Simulation summary

Task: estimate the PBEsol, at 300 K with vibrations result for B2C2Y in No. 55.
Answer: atomic volume at 300 K with phonon contributions (PBEsol) 10.41 Å³/atom